Computed values

[DFT-PBEsol] InGa2Al3As5P [Cm]: unit cell volume (24 atoms) = 555.0 Å³, volume per atom = 23.13 Å³
[r²SCAN+U] Ti3SiO8 [Pnn2]: unit-cell volume = 230.2 Å³, number of atoms in the cell = 24
[rMS-RPBEl] ordered Mg0.75Zn0.25O [P3m1]: cell volume V (8 atoms) = 98.69 Å³
[DFT-PBEsol] HfZrSi2O8 [I-4m2]: volume of the conventional unit cell = 260.1 Å³, number of atoms in the cell = 24
[DFT (r2SCAN)] BaNi(CO3)2 [R-3]: unit cell volume (hexagonal axes, 30 atoms) = 366.9 Å³
[hybrid DFT (HSE06)] AuGeSb [P213]: volume of the conventional unit cell = 264.3 Å³, number of atoms in the cell = 12
[DFT (r2SCAN)] Ba2IrRhNb2F2 [P-4m2]: volume of the unit cell (Z = 1) = 200.6 Å³, volume per atom = 25.07 Å³
[DFT (r2SCAN)] Sc4HfCu5 [P4/mmm]: cell volume = 169.2 Å³, number of formula units Z = 1
[MACE-MPA-0 (machine-learned potential)] YAl3O6 [R-3]: unit cell volume (hexagonal axes, Z = 3) = 322.6 Å³
[DFT-PBEsol] zirconium(IV) oxide [P42/nmc]: cell volume = 66.12 Å³, number of atoms in the cell = 6, volume per atom = 11.02 Å³
[HSE12s] Mo2B3 [Imm2]: cell volume V = 94.64 Å³, number of formula units Z = 2, volume per atom = 9.464 Å³
[DFT (r2SCAN)] GdLuO3 [Pnma]: cell volume = 274.8 Å³, number of atoms in the cell = 20
[DFT-PBEsol] Fe4Ni [C2/m]: volume of the conventional unit cell = 103.1 Å³, number of formula units Z = 2, volume per atom = 10.31 Å³
[DFT (r2SCAN)] Hf2VN2 [C2/m]: conventional cell volume (20 atoms) = 249.5 Å³
[DFT (r2SCAN)] LaPtCuPb2 [P4/nmm]: unit cell volume = 237.1 Å³, number of formula units Z = 2, volume per atom = 23.71 Å³
[DFT-PBEsol] VIr2Ni2 [C2/m]: unit cell volume = 123.4 Å³, number of formula units Z = 2